Simulation summary

We ran r2SCAN on tetragonal Ni5LiP [P4/mmm, #123] (remark: another spin order may be lower) and found that its total spin moment is 1.15 μB per formula unit.
When hexagonal Ni3TiTe5 [P63/mmc, #194] is calculated with r2SCAN+rVV10, the total spin moment is 0.00 μB per formula unit.
When dolomite-type BaSn(BO3)2 is calculated with r2SCAN, the total spin moment is 0.00 μB per formula unit.
When monoclinic Sr2PbTiO6 [P21/c, #14] is calculated with r2SCAN, the total spin moment is 0.00 μB per formula unit.
When monoclinic AgAuCl4 [C2/c, #15] is calculated with r2SCAN+rVV10, the total spin moment is 0.00 μB per formula unit.
We ran r2SCAN on hexagonal KBeAs [P63/mmc, #194] and found that its total spin moment is 0.00 μB per formula unit.
When rhombohedral SrGa2As2O [R3m, #160] is calculated with r2SCANh, the total spin moment is 0.00 μB per formula unit.
When β-In2Se3 is calculated with r2SCAN, the total spin moment is 0.00 μB per formula unit.
We ran BEEF-vdW on tetragonal Ti2VIr2CoAl2 [I-4, #82] (remark: another spin order may be lower) and found that its total spin moment is 3.11 μB per formula unit.
When Ni3Pd [Fmmm] is calculated with PBEsol+SOC (remark: another spin order may be lower), the total spin moment is 2.28 μB per formula unit.
When monoclinic SnMnO4 [P21/c, #14] is calculated with LMBJ, the total spin moment is 0.00 μB per formula unit.
We ran r2SCAN+D4 on triclinic C5H8O4Se2 [P1, #1] and found that its total spin moment is 0.00 μB per formula unit.
When cubic FeNiAl2 [Fm-3m, #225] is calculated with PBE, the total spin moment is 0.00 μB per formula unit.
When trigonal Cs3Mo2Br9 [P-3m1, #164] is calculated with r2SCAN+rVV10, the total spin moment is 0.00 μB per formula unit.
When Cu8Zn7Mo12O48 [P1] is calculated with r2SCAN+U, the total spin moment is 1.46 μB per formula unit.
We ran r2SCAN on tetragonal Ti3Mn4Ga [P4/mmm, #123] and found that its total spin moment is 0.00 μB per formula unit.